{"compound": "monoclinic rhodium monosilicide (RhSi)", "space_group": "P2_1/c", "system": "free holes", "method": "r²SCAN with spin–orbit coupling", "remark": "The undoped crystal's own electrons and holes change the coefficient by 10 μV/K or more up to 10²⁰ per cm³ at 300 K, up to 10²¹ at 600 K and up to 10²¹ at 900 K, and the second set's often at heavier doping and lower temperature too. Those values, of which some even have their sign reversed, hang on the overlap, and on giving electrons and holes the same relaxation time. HSE06 gives these bands no gap", "peak τ-scaled power factor σS²/τ at 300 K [×10¹⁰ W/(m K² s)]": 1.7, "peak τ-scaled power factor σS²/τ at 600 K [×10¹⁰ W/(m K² s)]": 4.6, "peak τ-scaled power factor σS²/τ at 900 K [×10¹⁰ W/(m K² s)]": 6.6}
{"compound": "CrB-type SrGe", "space_group": "Cmcm", "system": "electrons", "method": "r²SCAN with spin–orbit coupling", "remark": "The undoped crystal's own electrons and holes change the coefficient by 10 μV/K or more up to 10²¹ per cm³ at 300 K, up to 10²¹ at 600 K and up to 10²¹ at 900 K, and the second set's often at heavier doping and lower temperature too. Those values hang on the overlap, and on giving electrons and holes the same relaxation time. r2SCAN can close a real gap", "peak τ-scaled power factor σS²/τ at 300 K [×10¹⁰ W/(m K² s)]": 0.41, "peak τ-scaled power factor σS²/τ at 600 K [×10¹⁰ W/(m K² s)]": 2.5, "peak τ-scaled power factor σS²/τ at 900 K [×10¹⁰ W/(m K² s)]": 7.1}
{"compound": "monoclinic LaAsP4", "space_group": "P2_1/m", "system": "electron carriers", "method": "r²SCAN with spin–orbit coupling", "remark": "The undoped crystal's own electrons and holes change the coefficient by 10 μV/K or more up to 10¹⁹ per cm³ at 600 K and up to 10²⁰ at 900 K, and the second set's often at heavier doping and lower temperature too. Those values hang on the gap, and on giving electrons and holes the same relaxation time. r2SCAN usually makes a gap too narrow. HSE06 gives these bands a gap of 0.63 eV", "(PF/τ)_max (600 K, abs(S) ≥ 100 μV/K) [×10¹⁰ W/(m K² s)]": 11}
{"compound": "AuSbTe", "space_group": "C2/c", "system": "holes", "method": "HSE06 with spin–orbit coupling", "peak τ-scaled power factor σS²/τ at 300 K [×10¹⁰ W/(m K² s)]": 32, "peak τ-scaled power factor σS²/τ at 600 K [×10¹⁰ W/(m K² s)]": 55, "peak τ-scaled power factor σS²/τ at 900 K [×10¹⁰ W/(m K² s)]": 74}
{"compound": "orthorhombic Ba2InAsS5", "space_group": "Cmc2_1", "system": "free holes", "method": "r²SCAN with spin–orbit coupling", "peak τ-scaled power factor σS²/τ at 300 K [×10¹⁰ W/(m K² s)]": 12, "peak τ-scaled power factor σS²/τ at 600 K [×10¹⁰ W/(m K² s)]": 21, "peak τ-scaled power factor σS²/τ at 900 K [×10¹⁰ W/(m K² s)]": 24}
{"compound": "NaTbS2", "space_group": "R-3m", "system": "holes", "method": "HSE06 hybrid DFT", "peak τ-scaled power factor σS²/τ at 300 K [×10¹⁰ W/(m K² s)]": 20, "peak τ-scaled power factor σS²/τ at 600 K [×10¹⁰ W/(m K² s)]": 47, "peak τ-scaled power factor σS²/τ at 900 K [×10¹⁰ W/(m K² s)]": 72}
{"compound": "CdAlSbS", "space_group": "R3m", "system": "holes", "method": "r²SCAN with spin–orbit coupling", "remark": "The undoped crystal's own electrons and holes change the coefficient by 10 μV/K or more up to 10¹⁸ per cm³ at 600 K and up to 10¹⁹ at 900 K, and the second set's often at heavier doping and lower temperature too. Those values hang on the gap, and on giving electrons and holes the same relaxation time. r2SCAN usually makes a gap too narrow. HSE06 gives these bands a gap of 0.83 eV", "peak τ-scaled power factor σS²/τ at 300 K [×10¹⁰ W/(m K² s)]": 3.8, "peak τ-scaled power factor σS²/τ at 600 K [×10¹⁰ W/(m K² s)]": 11, "peak τ-scaled power factor σS²/τ at 900 K [×10¹⁰ W/(m K² s)]": 22}
{"compound": "triclinic K2CaV2O7", "space_group": "P-1", "system": "free holes", "method": "r²SCAN with spin–orbit coupling", "remark": "The holes are so heavy that they may hop rather than move in bands, which the calculation assumes", "peak τ-scaled power factor σS²/τ at 300 K [×10¹⁰ W/(m K² s)]": 4.8, "peak τ-scaled power factor σS²/τ at 600 K [×10¹⁰ W/(m K² s)]": 5.4, "peak τ-scaled power factor σS²/τ at 900 K [×10¹⁰ W/(m K² s)]": 5.2}
{"compound": "cubic TlBa2SbO6", "space_group": "Fm-3m", "system": "electron carriers", "method": "HSE06 with spin–orbit coupling", "peak τ-scaled power factor σS²/τ at 300 K [×10¹⁰ W/(m K² s)]": 1.6, "peak τ-scaled power factor σS²/τ at 600 K [×10¹⁰ W/(m K² s)]": 4.4, "peak τ-scaled power factor σS²/τ at 900 K [×10¹⁰ W/(m K² s)]": 7.9}
{"compound": "Ba2Mg3F10", "space_group": "C2/m", "system": "electrons", "method": "r²SCAN with spin–orbit coupling", "peak τ-scaled power factor σS²/τ at 300 K [×10¹⁰ W/(m K² s)]": 3.0, "peak τ-scaled power factor σS²/τ at 600 K [×10¹⁰ W/(m K² s)]": 8.1, "peak τ-scaled power factor σS²/τ at 900 K [×10¹⁰ W/(m K² s)]": 14}
{"compound": "monoclinic AlAsS3", "space_group": "C2/m", "system": "free holes", "method": "r²SCAN with spin–orbit coupling", "remark": "The undoped crystal's own electrons and holes change the coefficient by 10 μV/K or more up to 10¹⁸ per cm³ at 900 K, and the second set's often at heavier doping and lower temperature too. Those values hang on the gap, and on giving electrons and holes the same relaxation time. r2SCAN usually makes a gap too narrow. HSE06 gives these bands a gap of 1.98 eV", "peak τ-scaled power factor σS²/τ at 300 K [×10¹⁰ W/(m K² s)]": 19, "peak τ-scaled power factor σS²/τ at 600 K [×10¹⁰ W/(m K² s)]": 28, "peak τ-scaled power factor σS²/τ at 900 K [×10¹⁰ W/(m K² s)]": 36}
{"compound": "rhombohedral potassium beryllium fluoroborate (KBe2(BO3)F2)", "space_group": "R32", "system": "electron carriers", "method": "HSE06 with spin–orbit coupling", "peak τ-scaled power factor σS²/τ at 300 K [×10¹⁰ W/(m K² s)]": 3.2, "peak τ-scaled power factor σS²/τ at 600 K [×10¹⁰ W/(m K² s)]": 9.0, "peak τ-scaled power factor σS²/τ at 900 K [×10¹⁰ W/(m K² s)]": 16}
{"compound": "Cu2MgSiSe2S2", "space_group": "Fmm2", "system": "holes", "method": "r²SCAN with spin–orbit coupling", "peak τ-scaled power factor σS²/τ at 300 K [×10¹⁰ W/(m K² s)]": 23, "peak τ-scaled power factor σS²/τ at 600 K [×10¹⁰ W/(m K² s)]": 53, "peak τ-scaled power factor σS²/τ at 900 K [×10¹⁰ W/(m K² s)]": 70}
{"compound": "monoclinic Ba2Pd(AsO4)2", "space_group": "C2/m", "system": "free holes", "method": "r²SCAN with spin–orbit coupling", "remark": "The holes are so heavy that they may hop rather than move in bands, which the calculation assumes", "peak τ-scaled power factor σS²/τ at 300 K [×10¹⁰ W/(m K² s)]": 10, "peak τ-scaled power factor σS²/τ at 600 K [×10¹⁰ W/(m K² s)]": 11, "peak τ-scaled power factor σS²/τ at 900 K [×10¹⁰ W/(m K² s)]": 9.7}
{"compound": "α-strontium orthophosphate", "system": "electron carriers", "method": "HSE06 with spin–orbit coupling", "(PF/τ)_max (300 K, abs(S) ≥ 100 μV/K) [×10¹⁰ W/(m K² s)]": 2.8, "(PF/τ)_max (600 K, abs(S) ≥ 100 μV/K) [×10¹⁰ W/(m K² s)]": 20}
{"compound": "cubic boron nitride (BN)", "space_group": "F-43m", "system": "electron carriers", "method": "HSE06 with spin–orbit coupling", "peak τ-scaled power factor σS²/τ at 300 K [×10¹⁰ W/(m K² s)]": 9.0, "peak τ-scaled power factor σS²/τ at 600 K [×10¹⁰ W/(m K² s)]": 25, "peak τ-scaled power factor σS²/τ at 900 K [×10¹⁰ W/(m K² s)]": 46}
{"compound": "ZnIr2Se4", "space_group": "Fd-3m", "system": "holes", "method": "r²SCAN with spin–orbit coupling", "remark": "The undoped crystal's own electrons and holes change the coefficient by 10 μV/K or more up to 10¹⁸ per cm³ at 600 K and up to 10¹⁹ at 900 K, and the second set's often at heavier doping and lower temperature too. Those values, of which some even have their sign reversed, hang on the gap, and on giving electrons and holes the same relaxation time. r2SCAN usually makes a gap too narrow. HSE06 gives these bands a gap of 1.59 eV", "peak τ-scaled power factor σS²/τ at 300 K [×10¹⁰ W/(m K² s)]": 31, "peak τ-scaled power factor σS²/τ at 600 K [×10¹⁰ W/(m K² s)]": 51, "peak τ-scaled power factor σS²/τ at 900 K [×10¹⁰ W/(m K² s)]": 60}
{"compound": "anti-Ruddlesden–Popper Ca4As2O", "system": "free holes", "method": "HSE06 with spin–orbit coupling", "(PF/τ)_max (600 K, abs(S) ≥ 100 μV/K) [×10¹⁰ W/(m K² s)]": 16}
{"compound": "monoclinic SiSeS", "space_group": "P2_1/c", "system": "electron carriers", "method": "r²SCAN with spin–orbit coupling", "peak τ-scaled power factor σS²/τ at 300 K [×10¹⁰ W/(m K² s)]": 24, "peak τ-scaled power factor σS²/τ at 600 K [×10¹⁰ W/(m K² s)]": 50, "peak τ-scaled power factor σS²/τ at 900 K [×10¹⁰ W/(m K² s)]": 71}
{"compound": "rhombohedral Li2Si", "space_group": "R-3m", "system": "electron carriers", "method": "HSE06 with spin–orbit coupling", "peak τ-scaled power factor σS²/τ at 300 K [×10¹⁰ W/(m K² s)]": 0.24, "peak τ-scaled power factor σS²/τ at 600 K [×10¹⁰ W/(m K² s)]": 0.99, "peak τ-scaled power factor σS²/τ at 900 K [×10¹⁰ W/(m K² s)]": 2.1}
{"compound": "tetragonal BaLa2ZnS5", "space_group": "I4/mcm", "system": "free holes", "method": "r²SCAN with spin–orbit coupling", "peak τ-scaled power factor σS²/τ at 300 K [×10¹⁰ W/(m K² s)]": 9.5, "peak τ-scaled power factor σS²/τ at 600 K [×10¹⁰ W/(m K² s)]": 23, "peak τ-scaled power factor σS²/τ at 900 K [×10¹⁰ W/(m K² s)]": 31}
{"compound": "liberite (lithium beryllium silicate)", "system": "electron carriers", "method": "r²SCAN with spin–orbit coupling", "peak τ-scaled power factor σS²/τ at 300 K [×10¹⁰ W/(m K² s)]": 3.1, "peak τ-scaled power factor σS²/τ at 600 K [×10¹⁰ W/(m K² s)]": 8.6, "peak τ-scaled power factor σS²/τ at 900 K [×10¹⁰ W/(m K² s)]": 16}
{"compound": "orthorhombic CsCu2Br3", "space_group": "Cmcm", "system": "free holes", "method": "r²SCAN with spin–orbit coupling", "peak τ-scaled power factor σS²/τ at 300 K [×10¹⁰ W/(m K² s)]": 5.2, "peak τ-scaled power factor σS²/τ at 600 K [×10¹⁰ W/(m K² s)]": 8.1, "peak τ-scaled power factor σS²/τ at 900 K [×10¹⁰ W/(m K² s)]": 8.6}
{"compound": "monoclinic InSb2Se", "space_group": "C2/m", "system": "electron carriers", "method": "HSE06 with spin–orbit coupling", "(PF/τ)_max (300 K, abs(S) ≥ 100 μV/K) [×10¹⁰ W/(m K² s)]": 3.3}
{"compound": "tetragonal Ag2InGaTe4", "space_group": "I-42m", "system": "free holes", "method": "r²SCAN with spin–orbit coupling", "remark": "The undoped crystal's own electrons and holes change the coefficient by 10 μV/K or more up to 10¹⁸ per cm³ at 300 K, up to 10¹⁹ at 600 K and up to 10²⁰ at 900 K, and the second set's often at heavier doping and lower temperature too. Those values, of which some even have their sign reversed, hang on the gap, and on giving electrons and holes the same relaxation time. r2SCAN usually makes a gap too narrow. HSE06 gives these bands a gap of 0.43 eV", "(PF/τ)_max (300 K, abs(S) ≥ 100 μV/K) [×10¹⁰ W/(m K² s)]": 5.0, "(PF/τ)_max (600 K, abs(S) ≥ 100 μV/K) [×10¹⁰ W/(m K² s)]": 18}
{"compound": "tetragonal Al2GeSe", "space_group": "I-42d", "system": "electron carriers", "method": "HSE06 with spin–orbit coupling", "(PF/τ)_max (300 K, abs(S) ≥ 100 μV/K) [×10¹⁰ W/(m K² s)]": 6.8, "(PF/τ)_max (900 K, abs(S) ≥ 100 μV/K) [×10¹⁰ W/(m K² s)]": 45}
{"compound": "cubic K2Pb2O3", "space_group": "I2_13", "system": "electron carriers", "method": "HSE06 with spin–orbit coupling", "peak τ-scaled power factor σS²/τ at 300 K [×10¹⁰ W/(m K² s)]": 3.1, "peak τ-scaled power factor σS²/τ at 600 K [×10¹⁰ W/(m K² s)]": 11, "peak τ-scaled power factor σS²/τ at 900 K [×10¹⁰ W/(m K² s)]": 21}
{"compound": "PdB2O4", "space_group": "I-42d", "system": "holes", "method": "r²SCAN with spin–orbit coupling", "remark": "The undoped crystal's own electrons and holes change the coefficient by 10 μV/K or more up to 10¹⁹ per cm³ at 900 K, and the second set's often at heavier doping and lower temperature too. Those values hang on the gap, and on giving electrons and holes the same relaxation time. r2SCAN usually makes a gap too narrow. HSE06 gives these bands a gap of 2.92 eV; The holes are so heavy that they may hop rather than move in bands, which the calculation assumes", "peak τ-scaled power factor σS²/τ at 300 K [×10¹⁰ W/(m K² s)]": 6.6, "peak τ-scaled power factor σS²/τ at 600 K [×10¹⁰ W/(m K² s)]": 7.2, "peak τ-scaled power factor σS²/τ at 900 K [×10¹⁰ W/(m K² s)]": 7.2}
{"compound": "Sr6Cu(CN2)2N3", "space_group": "P21/c", "system": "holes", "method": "HSE06 with spin–orbit coupling", "remark": "The holes are so heavy that they may hop rather than move in bands, which the calculation assumes", "peak τ-scaled power factor σS²/τ at 300 K [×10¹⁰ W/(m K² s)]": 9.0, "peak τ-scaled power factor σS²/τ at 600 K [×10¹⁰ W/(m K² s)]": 8.8, "peak τ-scaled power factor σS²/τ at 900 K [×10¹⁰ W/(m K² s)]": 8.8}
{"compound": "B2 caesium auride", "system": "free holes", "method": "r²SCAN with spin–orbit coupling", "peak τ-scaled power factor σS²/τ at 300 K [×10¹⁰ W/(m K² s)]": 1.8, "peak τ-scaled power factor σS²/τ at 600 K [×10¹⁰ W/(m K² s)]": 4.6, "peak τ-scaled power factor σS²/τ at 900 K [×10¹⁰ W/(m K² s)]": 8.0}
{"compound": "SnSiSe4", "space_group": "P-42c", "system": "holes", "method": "r²SCAN with spin–orbit coupling", "remark": "The undoped crystal's own electrons and holes change the coefficient by 10 μV/K or more up to 10¹⁸ per cm³ at 600 K and up to 10¹⁹ at 900 K, and the second set's often at heavier doping and lower temperature too. Those values, of which some even have their sign reversed, hang on the gap, and on giving electrons and holes the same relaxation time. r2SCAN usually makes a gap too narrow. HSE06 gives these bands a gap of 1.22 eV", "peak τ-scaled power factor σS²/τ at 300 K [×10¹⁰ W/(m K² s)]": 14, "peak τ-scaled power factor σS²/τ at 600 K [×10¹⁰ W/(m K² s)]": 21, "peak τ-scaled power factor σS²/τ at 900 K [×10¹⁰ W/(m K² s)]": 24}
{"compound": "α-zinc pyrovanadate", "space_group": "C2/c", "system": "free holes", "method": "r²SCAN with spin–orbit coupling", "peak τ-scaled power factor σS²/τ at 300 K [×10¹⁰ W/(m K² s)]": 11, "peak τ-scaled power factor σS²/τ at 600 K [×10¹⁰ W/(m K² s)]": 18, "peak τ-scaled power factor σS²/τ at 900 K [×10¹⁰ W/(m K² s)]": 19}